Calculated properties

[r2SCAN+rVV10] BiNbO3 [No. 14]: magnetic moment per atom = 0.0 μ_B/atom
[r2SCAN+U] Ba3Fe2IrO9 [No. 186]: magnetic moment per atom = 0.2 μ_B/atom
[r2SCAN+rVV10] Ru3V2O10 [No. 136]: magnetic moment per atom = 0.0 μ_B/atom
[PBEsol] FeAg3F7 [No. 65], +5.4% shear strain between [100] and [001]: magnetic moment per atom = 0.4 μ_B/atom